Simulation summary

Task: estimate the r2SCAN result for MgPt<sub>4</sub>Zn<sub>3</sub> [I4/mmm, #139].
Answer: density of states within about 0.2 eV of the Fermi energy 0.215 states/eV per atom

Q: What does PBEsol on HSE06 bands + spin-orbit coupling give for tetragonal indium gallium aluminum nitride InGaAl₂N₄ [P-42m] (-1% equibiaxial strain in (001))?
A: The direction-averaged μ<sub>e</sub> at 300 K is 991.5 cm²/Vs, the electron mobility (strain-plane average, 300 K) is 1014 cm²/Vs, the out-of-plane component of the electron mobility μ<sub>n</sub> under in-plane strain (300 K) is 946.7 cm²/Vs, the one-third of the trace of the hole mobility tensor at 300 K is 46.87 cm²/Vs, the average hole drift mobility in the plane of strain at 300 K is 49.61 cm²/Vs and the hole mobility perpendicular to the strained plane at 300 K is 41.39 cm²/Vs.

Task: estimate the r2SCAN result for Gd<sub>3</sub>BiO<sub>7</sub>(001) surface [P-1, #2] (terminated by half a plane of Bi, with 2 O beneath).
Answer: Gd magnetic moment (topmost sites, within atomic spheres) 6.78 μB

Task: estimate the r2SCAN result for CsV3O8 [P21/m].
Answer: average on-site force constant of Cs 28 N/m, average on-site force constant of V 622 N/m and average on-site force constant of O 258 N/m

Q: What does r2SCAN give for rhombohedral BaTiO3 [R3m] (-1.6% biaxial strain in the (11-20) plane)?
A: The strain perpendicular to the (11-20) plane is 0.720 %.

Q: What does r2SCAN+U give for Ce<sub>2</sub>NCl<sub>2</sub>F [Ibam, #72]?
A: The n-type DOS effective mass is 1.3 m0, the conduction-band effective DOS at 300 K is 3.9e+19 per cm³, the separation between the lowest conduction band and the next one of the same spin is 0.19 eV, the valence band DOS mass is 24 m0, the effective density of states for holes at T = 300 K is 2.9e+21 per cm³ and the energy separation to the next valence band of the same spin is 0.00 eV.

Task: estimate the r2SCAN result for ScRh<sub>4</sub>In<sub>3</sub> [I4/mmm, #139].
Answer: per-atom electron population of the occupied Sc(3d) states 1.7, mean energy of the filled scandium 3d states measured from the Fermi level -2.89 eV, per-atom electron population of the occupied Rh(4d) states 8.5, mean energy of the filled rhodium 4d states measured from the Fermi level -2.72 eV, per-atom electron population of the occupied In(5s) states 1.0 and mean energy of the filled indium 5s states measured from the Fermi level -6.99 eV

Q: What does r2SCAN+rVV10 give for TlTmSe<sub>2</sub> [R-3m, #166] (evaluated at temperature T = 300 K)?
A: The cutoff frequency for 50% of the phonon heat transport is 40 1/cm and the cutoff frequency for 90% of the phonon heat transport is 145 1/cm.

Task: estimate the r2SCAN+rVV10 result for C6H4ClCu2N5 [Cc].
Answer: single-crystal elastic constant C44 6.7 GPa, single-crystal elastic constant C55 21.4 GPa, single-crystal elastic constant C66 12.0 GPa, single-crystal elastic constant C15 -14.0 GPa, single-crystal elastic constant C25 0.7 GPa and single-crystal elastic constant C35 -13.6 GPa

Q: What does r2SCAN+U give for KNaMnSi<sub>4</sub>O<sub>10</sub> [P-1, #2]?
A: The average electron effective mass is 0.53 m0.

Q: What does r2SCAN+D3(BJ) give for AlSnSe<sub>3</sub> [P-31m, #162] (remark: doubtful)?
A: The harmonic average of the effective mass of holes over crystal directions is 0.742 m0.

Q: What does r2SCAN+U+rVV10 give for LiNiBr4 [P21/c]?
A: The total magnetic moment per atom is 0.0 μ_B/atom.

Q: What does r2SCAN give for RuPtO<sub>4</sub> [Cmmm, #65] (pressure: 6 GPa)?
A: The density of states within about 0.2 eV of the Fermi energy is 0.567 states/eV per atom.

Task: estimate the r2SCAN result for LaIn<sub>3</sub>S<sub>6</sub> [P2<sub>1</sub>/m, #11] (evaluated at temperature T = 300 K).
Answer: cutoff frequency for 50% of the phonon heat transport 37 1/cm and cutoff frequency for 90% of the phonon heat transport 122 1/cm

Q: What does r2SCAN give for WRuRhPt [Pmmm, #47]?
A: The plasma frequency is 5.32 eV, the square root of the mean-square Fermi velocity is 4.44 ×10⁵ m/s, the figure of merit ρ<sub>0λ</sub> is 8.67 ×10⁻¹⁶ Ω m², the smallest intraband plasma frequency is 5.13 eV, the largest principal plasma frequency is 5.56 eV and the product of bulk resistivity and mean free path (ρ<sub>0λ</sub>) along the optimal axis is 8.61 ×10⁻¹⁶ Ω m².

Q: What does r2SCAN give for NbNi<sub>9</sub>As<sub>2</sub> [P4/mmm, #123]?
A: The average Bader charge of Nb is 1.29 e, the average Bader charge of Ni is -0.09 e and the average Bader charge of As is -0.25 e.

Q: What does r2SCAN+rVV10 give for Mo(110)/KBr(110) (rock salt type)?
A: The vertical distance across the interface is 2.42 Å.

Q: What does HSE06 give for Sr<sub>2</sub>CaMoO<sub>6</sub>(100) surface [Pmmn, #59] (O-terminated, with O beneath, from the bulk band edges)?
A: The E<sub>vac</sub> − E<sub>VBM</sub> is 6.8 eV.

Q: What does r2SCAN+U shifted to the HSE06 gap give for TlAg₂UCl₈ [P1̄]?
A: The calculated absorption onset energy minus bandgap is 0.02 eV, the direct-transition absorption onset at α = 10 × 10⁴ cm⁻¹ is 4.11 eV, the absorption coefficient at 589 nm from direct transitions is 2.6 per μm and the limiting efficiency of a 0.5-micrometre-thick solar cell based on the direct absorption spectrum is 29.3 %.

Q: What does HSE06 give for S on Ga's site in amorphous Ga2O3 (remark: this method missed its lab check; a learned potential made the glass; often inside a band)?
A: The std. dev. over sites, vertical level vs. VBM, +2 → +3 is 0.30 eV.

Q: What does isotropic Eliashberg theory in r2SCAN give for Nb<sub>4</sub>Be<sub>2</sub>C<sub>5</sub> [P-3m1, #164]?
A: The isotropic Eliashberg T<sub>c</sub> (r2SCAN) is 5.3 K.

Q: What does r2SCAN give for AgMgIrF6 [P-31c] (at 600 K)?
A: The a-axis lattice thermal conductivity of a single 100 nm grain is 1.3 W/(m·K), the κ<sub>L</sub> ∥ b (within one 100 nm grain) is 1.3 W/(m·K) and the κ<sub>L</sub> along c in a single 100 nm grain is 0.53 W/(m·K).

Q: What does AM05 give for LaTi<sub>2</sub>Zn [P4/mmm, #123]?
A: The volume is 19 Å^3/atom.

Q: What does r2SCAN+rVV10 give for C<sub>4</sub>H<sub>2</sub>P<sub>2</sub>OCl<sub>4</sub> [P-42<sub>1</sub>m, #113]?
A: The energy above the convex hull is 291 meV atom⁻¹, the atomisation energy per atom is 4.26 eV atom⁻¹ and the density is 1.82 g/cc.

Q: What does LDA give for GeSi<sub>3</sub> [I-42d, #122]?
A: The calculated energy gap is 0.4 eV.

Q: What does CHGNet 0.3.0+D3(BJ) (machine-learned potential) give for SrBi<sub>2</sub>O<sub>4</sub> [R-3m, #166] (+4.5% strain applied along the [11-20] axis)?
A: The E<sub>strain</sub> is 2.778 meV atom⁻¹ and the uniaxial stress (tension positive) is 1.125 GPa.

Q: What does r2SCAN with HSE06 band edges give for Mg on Ga's site in alpha-GaPO4 [P3121] (remark: further charges may be stable)?
A: The ZPL position for electron capture by a center of charge 0 is 4.44 eV, the Franck–Condon shift for electron capture at charge 0 is 1.43 eV, the average phonon energy ⟨ħω⟩ for electron trapping at a defect of charge 0 is 87 meV, the Huang–Rhys factor (lower bound) for electron capture in the 0 charge state is 16.3, the classical ΔE<sub>b</sub> for nonradiative electron capture at charge 0 is 1.59 eV and the emission peak energy for radiative electron capture in charge state 0 is 3.02 eV.

Task: estimate the PET-OMat-S (machine-learned potential) result for Sr<sub>2</sub>NiAl [R3m, #160].
Answer: frequency of the lowest Γ-point optical mode (negative values denote imaginary frequencies) 64.41 1/cm

Task: estimate the HSE06 result for gallium on the copper site in Cu<sub>2</sub>Ga<sub>2</sub>SeS<sub>3</sub> [C2, #5] (remark: further charges may be stable).
Answer: E(+2/0) - E<sub>VBM</sub> 1.28 eV and E<sub>CBM</sub> - E(+2/0) 0.65 eV

Task: estimate the r2SCAN result for Nb5GeB2 [I4/mcm].
Answer: unscreened free-carrier plasma energy ħω_p 3.11 eV, minimum unscreened ħω_p over polarizations 3.00 eV, energy of the lowest plasmon mode 21.30 eV, solar absorptivity of the opaque material 45 %, visible light transmittance of a 10 nm film 21 % and hyperbolic bandwidth 0.00 eV

Q: What does HSE12s give for Cd<sub>4</sub>MgSeTe<sub>4</sub> [R3m, #160]?
A: The calculated minimum direct band gap is 1.450 eV.

Task: estimate the r2SCAN+U result for Cs<sub>2</sub>CoSiO<sub>4</sub> [Cmc2<sub>1</sub>, #36].
Answer: u<sub>rms</sub>(Cs) along a at 298 K 0.119 Å, rms displacement of Cs along the b axis at 298 K 0.144 Å, √⟨u_c²⟩ of Cs at 298 K 0.135 Å, u<sub>rms</sub>(Co) along a at 298 K 0.098 Å, rms displacement of Co along the b axis at 298 K 0.122 Å and √⟨u_c²⟩ of Co at 298 K 0.106 Å